formula  space group  theory  S_undoped(300 K) with DOS scattering [uV/K]  S_undoped(600 K) with DOS scattering [uV/K]  S_undoped(900 K) with DOS scattering [uV/K]
CaPdTe  P6₃/mmc  HSE06 + spin-orbit coupling  -93  -50  6